First-principles data

Compound; Space group; Case; Theory; Remark; Result
TbCu₄Hg; #216; -; r2SCAN; -; volume 15.2 Å³ per atom
Ti₃Ru₄Zn; #166; -; r2SCAN; -; "mean Bader charge on titanium atoms 1.44 e; mean Bader charge on ruthenium atoms -1.12 e; mean Bader charge on zinc atoms 0.17 e"
MgB2C2; Cmce; (001) surface, ending in half a plane of Mg over BC3, B6C2 and BC3, from the bulk band edges; HSE06; -; E_vac − E_CBM 1.85 eV
Tl₂In₂SiSe₆; #140; -; r²SCAN+rVV10; -; "ρ 6.00 g/cm³; cohesive energy 3.42 eV per atom"
Na₂Cd(SO₄)₂; #15; -; r²SCAN+rVV10; -; "shear elastic modulus 28 GPa; E 72 GPa"
ZnInGa; P4/nmm; -; r2SCAN; -; volume 19.5 Å³ per atom
La3Rh4P4; Immm; -; r2SCAN; -; "λ at the reflectance dip 740 nm; dip reflectivity R_dip 44 %"
SrYFe2O6; Pmn21; -; HSE06; -; theoretical direct band gap 0.13 eV
BaCuF4; Cmc21; (010) surface, ending in F over F and Ba, from the bulk band edges; HSE06; -; surface ionization potential 8.07 eV
LaAgPoS; R-3m; -; HSE06; -; "theoretical direct band gap 2.02 eV; theoretical Eg^SOC 1.22 eV; theoretical minimum direct band gap with spin-orbit coupling 1.42 eV"
C₂₄H₂₄MnN₆O₁₀; #2; -; r²SCAN+rVV10; -; "E_hull 302 meV per atom; cohesive energy 4.93 eV per atom; ρ 1.69 g/cm³"
LaSc2Ni; P4/mmm; (110) surface, 11.4 Å film; mBEEF; -; DOS within ~0.2 eV of EF 1.275 states/eV per atom
K₄BaH₆; #63; -; r2SCAN; -; ΔHf -0.35 eV per atom
Ba₂PtSe; #166; at 300 kelvin; r²SCAN+rVV10; -; "upper cut-off frequency enclosing 50% of the integrated spectral thermal conductivity κ(ω) for 100 nm grains 44 cm^-1; upper cut-off frequency enclosing 90% of the integrated spectral thermal conductivity κ(ω) for 100 nm grains 93 cm^-1"
amorphous Al53Y47 oxynitride with 35% N; -; -; r²SCAN+rVV10; a learned potential made the glass; "average Born effective charge of Al 2.54 e; average Born effective charge of N -2.60 e; average Born effective charge of O -2.28 e; average Born effective charge of Y 3.62 e"
C6H4O4N2·H2O; P-1; -; r²SCAN+rVV10; -; ΔHf -0.54 eV per atom
Ti₂CTe; #194; -; r2SCAN; -; "volume-normalized absorption cross section of a small nanosphere in water (400–700 nm) 16 μm²/μm³; volume-normalized absorption cross section of a small nanosphere in water (700–1350 nm) 6.6 μm²/μm³"
Pa-3 MgTe2(110) on I-42d CuGaSe2(110); -; -; r²SCAN+rVV10; -; "interfacial work of separation 0.459 J/m^2; shortest nearest-neighbour distance across the interface 2.60 angstrom; dipole-induced potential shift at the interface -0.234 eV"
Hf₂NiAl₃; #194; -; r2SCAN; -; "ε″ (interband, 3 eV) 15; ε″ (interband, 5 eV) 9.1"
MgCl₂(0001)/BaMg₂Bi₂(0001) junction; -; -; r²SCAN+rVV10 with HSE06 band edges; -; "barrier height for holes going from MgCl₂ to BaMg₂Bi₂ -5.82 eV; barrier height for electrons going from BaMg₂Bi₂ to MgCl₂ 0.615 eV"
GaAl7O12; R-3; Ga 2p core level, reference: gallium, in space group 64; r2SCAN; -; "binding energy with respect to the top of the valence band 1115.25 eV; BE shift -1.15 eV; initial-state core-level shift -3.58 eV; final-state contribution to the CLS 2.43 eV"
CrSb(PO₄)₂; #11; -; r²SCAN+U; -; "E_hull 83 meV per atom; ρ 3.99 g/cm³; formation energy with SOC -2.210 eV per atom"
ZrAl₄C₄; #164; -; hybrid HSE06, Reuss's bound at 300 K; -; KR (300 K, HSE06) 182.3 GPa
CrCo2InC; P4/mmm; -; r2SCAN; -; "λ at the reflectance dip 410 nm; dip reflectivity R_dip 34 %"
CsHg₂InTe₄; #23; -; TM; -; effective mass of electrons 0.25 m_0
LiFeO₂; #186; (0001) face; r2SCAN; -; surface energy σ 0.90 J/m^2
Sc₂Al; #194; -; r²SCAN+D3; -; volume 20.9 Å³ per atom
K₃Lu(PO₄)₂; #11; at 300 kelvin; r2SCAN; -; "median speed of heat-carrying phonons 2.5 km/s; median phonon lifetime (heat-carrying modes) 3.7 ps"
ZnInGaSe₄; #82; at 300 kelvin; r²SCAN+rVV10; -; "frequency at which the normalised accumulated lattice thermal conductivity reaches 50% 37 cm^-1; frequency at which the normalised accumulated lattice thermal conductivity reaches 90% 75 cm^-1"
BaCaGa₄; #71; -; r2SCAN; -; "ωp 3.40 eV; rms band velocity at the Fermi level 5.27 ×10⁵ m/s; λ × ρ0 24.5 ×10⁻¹⁶ Ω m²; minimum plasma frequency 2.31 eV; ωp,max 4.03 eV; ρλ along the most favorable axis 18.1 ×10⁻¹⁶ Ω m²"
α-GaGeTe; -; electron transport; HSE06 + SOC; -; "maximum PF/τ at 300 K 16 ×10¹⁰ W/(m K² s); maximum PF/τ at 600 K 40 ×10¹⁰ W/(m K² s); maximum PF/τ at 900 K 64 ×10¹⁰ W/(m K² s)"
LaO₂; #12; -; HSE06+BSE; doubtful; "binding energy of the lowest Q = 0 exciton 1.988 eV; first bright exciton energy EX 3.804 eV; n at 589 nm including e–h interaction 2.080"